Calculated properties

Task: estimate the r2SCAN+rVV10 result for Na$_2$Sn$_3$Br$_8$ (C2/m, No. 12).
Answer: cell volume 826.3 Å³, number of atoms in the cell 26 and volume per atom 31.78 Å³

Q: What does rVV10 give for C$_{22}$H$_{32}$Te$_4$ (P$\bar{1}$, No. 2)?
A: The cell volume (Z = 1) is 587.8 Å³.

Q: What does PBEsol give for LiAgBiAsO6 (R3)?
A: The cell volume (hexagonal axes, Z = 3) is 378.1 Å³.

Q: What does r2SCAN+rVV10 give for InGa3N4 (Cm)?
A: The cell volume is 196.6 Å³ and the number of atoms in the cell is 16.